Calculated properties

Sr3LiPd3 (Cmcm) by GGA-PBEsol -> average volume per atom 24 Å3/atom
MnHg3Se4 (P-43m, No. 215), ferromagnetic (111) sheets with alternating magnetization by r²SCAN -> max. atomic spin moment ms 4.368 Bohr magnetons, ΔE vs. FM start 1.00 meV per Mn atom
FeAu5 (Cmmm, No. 65), cell parameters taken from PdAu5 by GGA-PBEsol -> wavenumber of the lowest-lying optical phonon at the Brillouin zone centre (negative if imaginary) 63.36 cm-1
CaRuO3 (R-3, No. 148) by r²SCAN -> shortest Ru–O bond length 2.00 Å, shortest Ca–O bond length 2.28 Å